Computed values

compound & symmetry & system & functional & remark & result \\
\hline
tetragonal AuSn$_{2}$In & P4/mmm, no. 123 & - & PET-OMAD-S (machine-learned potential) & - & volume 23 Å³ per atom \\
rutile-type RuO$_{2}$(110)/orthorhombic RuAs$_{2}$(101) interface & - & - & r²SCAN+rVV10 & - & shortest distance across 1.85 Å; interface dipole 0.49 eV \\
monoclinic Rb$_{3}$VBr$_{7}$ & Cm, no. 8 & - & r²SCAN+U+rVV10 & - & energy above hull 88 meV/atom; density 3.73 g/cm³ \\
tetragonal Sc$_{2}$WO$_{6}$ & P4$_{2}$/mnm, no. 136 & H interstitial (H$_\text{i}$) & r²SCAN with HSE06 band edges & further charges may be stable & unpaired electrons (charge +1) 0.00; unpaired electrons (charge 0) 1 \\
amorphous Ta58Ge30Zr12 oxide & - & - & r²SCAN+rVV10 & a learned potential made the glass; this method failed its lab check; its conductivities tend to be low & Allen-Feldman thermal conductivity at 300 K 0.605 W/(m K); thermal diffusivity at 300 K 0.287 mm²/s \\
orthorhombic Ru$_{4}$Si$_{3}$ & Pnma, no. 62 & at 600 K & r2SCAN meta-GGA & metallic, and in good metals electrons carry most of the heat; the lattice part leaves out scattering by electrons, so may be too high & lattice thermal conductivity within one 100 nm grain (a) 1.8 W/(m K); lattice thermal conductivity within one 100 nm grain (b) 2.0 W/(m K); lattice thermal conductivity within one 100 nm grain (c) 1.6 W/(m K) \\
monoclinic CsKMnCl$_{4}$ & P2$_{1}$/m, no. 11 & - & r²SCAN+U+rVV10 & - & volume 30 Å³ per atom \\
monoclinic BaGa$_{2}$O$_{4}$ (barium gallate) & C2, no. 5 & - & r2SCAN meta-GGA & - & energy above hull 129 meV/atom; cohesive energy 5.05 eV/atom; density 4.65 g/cm³ \\
K3Pr3US8 & R-3m & - & r²SCAN+rVV10 & - & energy above hull 34 meV/atom; density 3.89 g/cm³ \\
orthorhombic YNiP$_{2}$ & Pnma, no. 62 & - & r2SCAN meta-GGA & - & bulk modulus 109 GPa \\
triclinic LaNbO$_{3}$(TeO$_{3}$) & P$\bar{1}$, no. 2 & hole transport & r²SCAN with spin–orbit coupling & The holes are so heavy that they may hop rather than move in bands, which the calculation assumes & Seebeck coefficient at 300 K (doping 1e+18 per cm³) 693 μV/K; Seebeck coefficient at 300 K (doping 1e+19 per cm³) 494 μV/K; Seebeck coefficient at 300 K (doping 1e+20 per cm³) 295 μV/K; Seebeck coefficient at 300 K (doping 1e+21 per cm³) 83 μV/K \\
trigonal HgSn$_{2}$Se$_{2}$Te & P3m1, no. 156 & - & PET-OMAD-S (machine-learned potential) & - & elastic constant C44 3.35 GPa; Poisson's ratio (Hill average) 0.451; longitudinal speed of sound in a polycrystal 2.793 km/s; transverse speed of sound in a polycrystal 0.834 km/s; elastic Debye temperature 95.03 K \\
monoclinic K$_{4}$B$_{10}$O$_{15}$(OH)$_{4}$ & C2/c, no. 15 & Be dopant on a B site (Be$_\text{B}$), site 8f at 0.04 0.34 0.83, in the growth that favours it most & r²SCAN with HSE06 band edges & further charges may be stable & formation energy with Fermi level at valence band top (charge 0) 2.00 eV; formation energy with Fermi level at valence band top (charge -1) 3.78 eV \\
wurtzite zinc oxide & P6$_{3}$mc, no. 186 & Ag–vacancy defect pair (Ag$_\text{Zn}$–Vac$_\text{Zn}$) & HSE06 hybrid DFT & shallow levels aren't counted & highest stable charge 1 e; lowest stable charge -3 e \\
orthorhombic Hf$_{2}$ZrCN$_{2}$ & Fmmm, no. 69 & - & DFT (PBEsol) & - & density of states within about 0.4 eV of the Fermi level 0.231 states/eV per atom \\
tetragonal Ba$_{2}$IrZnN & P4/mmm, no. 123 & +1% uniaxial strain along [110] & DFT (PBEsol) & - & lowest optical phonon at the zone centre (negative if imaginary) 20.96 cm⁻¹ \\
tetragonal BaMgP & P4/nmm, no. 129 & - & r²SCAN+rVV10 & - & quadrupole coupling size (Mg) 1.17 MHz; highest NQR line (Mg) 0.351 MHz; field gradient Vzz (P) 0.58 ×10²¹ V/m²; field gradient's asymmetry (P) 0.00 \\
orthorhombic SrZr$_{2}$F$_{11}$ & Ibam, no. 72 & - & r2SCAN meta-GGA & - & field gradient Vzz (Sr) 2.68 ×10²¹ V/m²; field gradient's asymmetry (Sr) 0.03; quadrupole coupling size (Sr) 19.8 MHz; highest NQR line (Sr) 3.29 MHz; field gradient Vzz (Zr) 8.79 ×10²¹ V/m²; field gradient's asymmetry (Zr) 0.92 \\
trigonal W$_{5}$AlN$_{6}$ & P3m1, no. 156 & - & rMS-RPBEl & - & volume 12 Å³ per atom \\
triclinic Ca$_{4}$GeTe$_{3}$Se$_{2}$ & P1, no. 1 & - & vdW-DF3-opt2 & doubtful: it includes the strain energy of another functional's geometry & energy of mixing from Ca4GeSe5 and Ca4GeTe5 in the I4 structure 24.14 meV/atom \\
monoclinic Ba$_{2}$SnAsP & P2$_{1}$/m, no. 11 & 119Sn Mössbauer effect & r²SCAN+rVV10 & - & isomer shift against CaSnO3 or SnO2 (Sn) 2.30 mm/s; quadrupole splitting (Sn) 1.26 mm/s; field gradient Vzz (Sn) -14.8 ×10²¹ V/m²; field gradient's asymmetry (Sn) 0.40 \\
orthorhombic Nb$_{2}$Pd$_{3}$Se$_{8}$ & Pbam, no. 55 & Pd self-interstitial (Pd$_\text{i}$), in the growth that favours it most & r²SCAN with HSE06 band edges & further charges may be stable & formation energy with Fermi level at valence band top (charge +1) 0.33 eV; formation energy with Fermi level at valence band top (charge 0) 0.52 eV \\
orthorhombic CaCuZn$_{4}$ & Pmma, no. 51 & - & r2SCAN meta-GGA & - & field gradient Vzz (Ca) 1.33 ×10²¹ V/m²; field gradient's asymmetry (Ca) 0.59; quadrupole coupling size (Ca) 1.31 MHz; highest NQR line (Ca) 0.271 MHz; field gradient Vzz (Cu) -1.83 ×10²¹ V/m²; field gradient's asymmetry (Cu) 1 \\
monoclinic Na$_{2}$LiPdF$_{6}$ & P2$_{1}$/c, no. 14 & - & r2SCAN meta-GGA & - & formation energy -2.4 eV per atom \\